Calculated properties

## InScSi<sub>2</sub>O<sub>7</sub> [Imma]
MGGAC results
calculated smallest direct gap: 4.430 eV

## ZnBaO<sub>2</sub> [P3<sub>1</sub>21], under uniaxial strain of +2% in the [0001] direction
r2SCANh results
calculated smallest direct gap: 3.639 eV

## SnSrS<sub>2</sub> [P2<sub>1</sub>/m]
hybrid DFT (HSE06) results
calculated smallest direct gap: 0.753 eV

## GeCu<sub>2</sub>O<sub>4</sub> [C2/c], under uniaxial strain of -1.2% in the [100] direction
DFT (r2SCAN) results
calculated smallest direct gap: 1.637 eV

## corundum-type Ta<sub>2</sub>Mg<sub>4</sub>O<sub>9</sub>
TPSSh results
calculated smallest direct gap: 5.372 eV

## RaLi<sub>4</sub>Sb<sub>2</sub> [R-3m], (0001) biaxial strain, ε = -0.5%
DFT (r2SCAN) results
calculated smallest direct gap: 1.345 eV

## Al2PAs [P21/m]
GW (G0W0 from PBEsol) results
calculated smallest direct gap: 0.874 eV

## Sc<sub>5</sub>RbTe<sub>4</sub>Se<sub>4</sub> [Cm], +3.6% biaxial (001) strain at constant perpendicular cell length
hybrid DFT (HSE06) results
calculated smallest direct gap: 1.737 eV

## CdCs<sub>2</sub>Si [Cmcm], using the Cs<sub>2</sub>ZnSi cell parameters
hybrid DFT (HSE06) results
calculated smallest direct gap: 0.600 eV
hole mass (harmonic mean over directions): 0.475 m_e

## C<sub>13</sub>H<sub>16</sub>Ru [P-1], P = 8 GPa
rev-vdW-DF2 results
calculated smallest direct gap: 3.107 eV

## C6H8N2 [P21/c], at 4.5 GPa
DFT (LDA) results
calculated smallest direct gap: 2.198 eV

## CdO [I4/m]
MS-B86bl results
calculated smallest direct gap: 0.530 eV
measured: CdO (Fm-3m): smallest direct gap = 2.2 eV

## 1T-HfS<sub>2</sub> [P-3m1], (0001) biaxial strain, ε = -0.75%
PBE0 results
calculated smallest direct gap: 3.648 eV

## YHf2NbO8 [I-4]
hybrid DFT (HSE06) results
calculated smallest direct gap: 5.128 eV

## GaAl4As4Sb [Imm2], +1.5% biaxial strain in the (001) plane, other dimensions held
LC-ωPBE results
remark: doubtful: the k-mesh, or the interpolation on it, may be too coarse
calculated smallest direct gap: 7.168 eV

## GeO<sub>2</sub> [Ima2], under uniaxial strain of -2% in the [100] direction
hybrid DFT (HSE06) results
calculated smallest direct gap: 5.860 eV
measured: unstrained GeO2 (rutile, P42/mnm): band gap = 4.68 eV